Calculated properties

Within DFT-r2SCAN, the scandium chromium silicide Sc₂Cr₃Si₄ [P4₁2₁2] is found to have a cell volume (Z = 4) of 521.6 Å³ and a volume per atom of 14.49 Å³. NbSTe [Cm] was studied in rVV10, where its conventional cell volume equals 585.6 Å³ and its number of formula units Z equals 8. the zirconium tungsten boride ZrWB₃ [Cmcm] was studied in DFT-r2SCAN, where its unit cell volume equals 204.8 Å³ and its number of formula units Z equals 4. Within DFT (LDA), the scandium gallium aluminum oxide Sc₂GaAlO₆ [R3] is found to have a unit cell volume (hexagonal axes) of 297.8 Å³, a number of atoms in the cell of 30 and a volume per atom of 9.925 Å³. the cesium potassium copper antimonide CsK₄CuSb₂ [R-3m] was studied in r²SCAN+rVV10, where its cell volume (hexagonal axes, Z = 3) equals 871.9 Å³ and its volume per atom equals 36.33 Å³. Ca₄MgTe₂S₃ [Imm2] was studied in DFT-PBEsol, where its unit-cell volume equals 498.7 Å³ and its number of formula units Z equals 2. Within r²SCAN+rVV10, Sr₃OI₄ [P-1] is found to have a unit cell volume of 580.3 Å³ and a number of formula units Z of 2. PbMg2O3 [Immm] was studied in DFT-PBEsol, where its unit cell volume equals 149.2 Å³ and its number of atoms in the cell equals 12. the scandium vanadium carbide ScVC₂ [P6₃/mmc] was studied in DFT-r2SCAN, where its unit cell volume (8 atoms) equals 84.80 Å³. Within DFT-r2SCAN, the calcium magnesium rhodium germanide CaMgRh₂Ge₂ [P-3m1] is found to have a unit-cell volume of 109.3 Å³ and a number of formula units Z of 1. intermetallic Sr₃Bi₂ [R-3c] was studied in DFT-r2SCAN, where its cell volume V (hexagonal axes, 30 atoms) equals 1391 Å³. Rb₂SiSb₂ [Ibam] was studied in MACE-MPA-0 (machine-learned potential), where its unit cell volume (20 atoms) equals 792.0 Å³ and its volume per atom equals 39.60 Å³. the niobium tungsten selenide NbW₃Se₈ [Pmm2] was studied in rev-vdW-DF2, where its unit-cell volume equals 250.2 Å³, its number of atoms in the cell equals 12 and its volume per atom equals 20.85 Å³. BaSrCa₂Zn₂N₄ [Amm2] was studied in DFT-PBEsol, where its unit cell volume equals 364.0 Å³, its number of formula units Z equals 2 and its volume per atom equals 18.20 Å³. Within DFT-r2SCAN, Sn₂P₂S₆ [Pc] is found to have a conventional cell volume of 493.6 Å³ and a number of formula units Z of 2. C₃BrN [P2₁/m] was studied in SCAN+rVV10, where its conventional cell volume (10 atoms) equals 179.2 Å³. MnCo [Pmma] was studied in PET-OMat-S (machine-learned potential), where its volume of the conventional unit cell (4 atoms) equals 41.54 Å³. Within DFT-r2SCAN, PbSbO₂Br [I4mm] is found to have a unit cell volume of 198.3 Å³ and a number of atoms in the cell of 10. L21 Cu₂MnAl was studied in optB88-vdW, where its cell volume V equals 207.8 Å³ and its number of formula units Z equals 4. Within r²SCAN+rVV10, BaSrNCl [R-3m] is found to have a volume of the conventional unit cell (hexagonal axes) of 596.6 Å³, a number of formula units Z of 6 and a volume per atom of 24.86 Å³. Al₂(P₂O₆)(O₂) [P-1] was studied in DFT-r2SCAN, where its unit cell volume equals 170.2 Å³, its number of atoms in the cell equals 12 and its volume per atom equals 14.18 Å³. Within DFT-PBEsol, intermetallic Mn₆WFe [Amm2] (remark: doubtful) is found to have a unit-cell volume of 181.4 Å³ and a number of formula units Z of 2. Within DFT-r2SCAN, intermetallic Fe₅Pd₆Pt [Immm] is found to have a volume of the unit cell of 335.5 Å³ and a number of formula units Z of 2. Within DFT-r2SCAN, TaWGe₂Si₂ [Cmmm] is found to have a cell volume V of 176.8 Å³ and a number of formula units Z of 2. the tin germanide SnGe [P6₃/mmc] was studied in GFN1-xTB (tight binding), where its volume of the unit cell equals 85.35 Å³ and its number of formula units Z equals 2. Within DFT-r2SCAN, intermetallic YCo₁₂ [I4/mmm] is found to have a cell volume of 314.1 Å³ and a number of atoms in the cell of 26. Within revPBE, Lu [P63/mmc] is found to have a unit-cell volume of 60.18 Å³ and a number of atoms in the cell of 2. Within DFT-HSE06, intermetallic MoAu₈ [I4/mmm] is found to have a unit cell volume of 318.7 Å³ and a number of formula units Z of 2. intermetallic HgY [Pm-3m] was studied in DFT-r2SCAN, where its conventional cell volume equals 50.88 Å³ and its number of formula units Z equals 1. Within DFT-PBEsol, Ba₃Rh₃CuIr₂Sn₆ [F222] (remark: doubtful: it relaxed to a cell whose proportions differ from the given one's by over 8%) is found to have a unit cell volume of 1412 Å³ and a number of atoms in the cell of 60. Within DFT-r2SCAN, FeRhSn [F-43m] is found to have a unit cell volume of 218.4 Å³, a number of formula units Z of 4 and a volume per atom of 18.20 Å³. CoF2 [P42/mnm] was studied in DFT-HSE06, where its volume of the conventional unit cell equals 70.80 Å³ and its number of formula units Z equals 2.